Calculated properties

Q: What does BEEF-vdW give for Sc<sub>2</sub>Al<sub>3</sub>Si<sub>2</sub> [C2/m, No. 12]?
A: The conventional cell volume (14 atoms) is 237.4 Å³.

Q: What does DFT (r2SCAN) give for YSi<sub>5</sub> [R-3m, No. 166]?
A: The unit cell volume (hexagonal axes, Z = 36) is 4456 Å³.